* CrRuIrGa (space group R3m), +1% uniaxial strain along [1-100]: DFT (PBEsol) (remark: doubtful: the result may have an error that comes from the set-up or the analysis) largest local spin magnetic moment μ_spin 2.174 μ_B
* europium iron hydride Eu2FeH6 (space group Fm-3m), under biaxial strain of +0.5% in the (001) plane: LC-ωPBE largest local spin magnetic moment μ_spin 6.859 μ_B, E_strained − E_unstrained 0.208 meV atom⁻¹, average in-plane normal stress (+ tensile, − compressive) 0.736 GPa
* TiSTe (space group P-6m2), at the lattice parameters of MoSTe: HISS (remark: doubtful) largest local spin magnetic moment μ_spin 0.913 μ_B
* PdCuBr6 (space group C2/m): HSE12 largest local spin magnetic moment μ_spin 0.609 μ_B
* MnHgC4N4Se4 (space group P1): AK13 largest local spin magnetic moment μ_spin 4.500 μ_B
* SnFe2I6 (space group C2/m): B3LYP largest local spin magnetic moment μ_spin 3.539 μ_B
* actinium copper fluoride AcCuF6 (space group C2/m), 2.5 GPa: DFT-LDA largest local spin magnetic moment μ_spin 1.041 μ_B
* U4Te3O4 (space group I4/mmm), +4.5% uniaxial strain along [001]: PBEsol+U largest local spin magnetic moment μ_spin 2.512 μ_B